Calculated properties

r2SCAN with HSE06 band edges run on Cu2CdSiSe3S in Cm, Al on Si's site finished: (-/0) charge transition level above the VBM = 0.08 eV, (-/0) charge transition level below the CBM = 1.60 eV
r2SCAN run on scheelite-type O4RbTc finished: shortest Tc–O distance = 1.71 Å, shortest Rb–O distance = 2.92 Å
r2SCAN run on trigonal strontium zinc niobium oxide Sr3ZnNb2O9 in No. 164 finished: volume per atom = 13.0 Å³ per atom
r2SCAN run on tetragonal intermetallic BaPd4Al8 in No. 139 finished: unscreened Drude ħω_p = 4.27 eV, smallest principal value of unscreened ħω_p = 3.63 eV, lowest plasmon excitation energy = 14.86 eV, quasi-static Q_LSPR (−ε_1/ε_2) at 633 nm = 0.05, solar absorptance of an opaque sample = 40 %, VLT (10 nm film) = 25 %
r2SCAN+rVV10 run on monoclinic potassium yttrium protactinium selenide K2YPaSe4 in No. 10 finished: EFG V_zz (Y) = 0.68 ×10²¹ V/m², quadrupole asymmetry parameter for yttrium = 0.09
optB86b-vdW run on monoclinic AgCNS (remark: doubtful: it relaxed to a cell whose proportions differ from the given one's by over 8%) finished: theoretical minimum vertical band gap = 2.514 eV
r2SCAN+U run on triclinic Cu2Fe3O24P6Te in No. 1 finished: volume per atom = 12.6 Å³ per atom
r2SCAN run on tetragonal intermetallic Sc3CuZn2 in No. 123 finished: B_0 = 87 GPa
PBEsol run on cubic intermetallic GaFe in No. 221 finished: magneto-crystalline anisotropy energy per atom (positive values indicate an easy axis) = 0.000 meV/atom, magnetocrystalline anisotropy energy density (positive for an easy axis) = 0.000 MJ/m³, local orbital moment on the most magnetic species = 0.036 μ_B, polycrystalline Poisson's ratio ν (Hill average) = 0.303, speed of sound (longitudinal, polycrystalline) = 5.993 km s⁻¹, transverse acoustic velocity v_T in polycrystalline form = 3.185 km s⁻¹
HSE06 run on CuGaI4 in P-42c finished: theoretical energy gap = 2.73 eV
r2SCAN run on NdCuW2O8 in P-1 finished: C11 = 151 GPa, C12 = 81.9 GPa, C13 = 49.7 GPa, C22 = 227 GPa, C23 = 81.5 GPa, C33 = 108 GPa
r2SCAN+U run on trigonal erbium copper titanium oxide Er2Cu9Ti12O36 in No. 147 finished: B_0 = 230 GPa
HSE06 run on orthorhombic hafnium selenide HfSe3(110) surface in No. 63, Se-terminated, with Hf beneath, from the bulk band edges finished: VBM depth below vacuum = 5.33 eV
r2SCAN run on tetragonal strontium iridium aluminum silicide SrIrAl4Si2 in No. 123 finished: mean imaginary dielectric constant ε₂ due to interband transitions at wavelengths of 800 to 2500 nm = 25
r2SCAN+U run on orthorhombic FO3V2 in No. 63, at 600 K finished: lattice component of thermal conductivity (κ_l) = 9.6 W/(m K), isotopically pure κ_ph = 9.6 W/(m K), lattice thermal conductivity κ_L for 100 nm grains = 7.6 W/(m K), phonon thermal diffusivity = 2.7 mm²/s, isochoric volumetric heat capacity = 3.52 MJ/(m³ K), heat-capacity-weighted anharmonic linewidth-to-frequency ratio in percent = 2.4
r2SCAN run on hexagonal BaOSeZn in No. 186 finished: energy above the convex hull = 38 meV/atom, crystal binding energy relative to isolated atoms = 4.19 eV atom⁻¹, mass density = 5.37 g/cc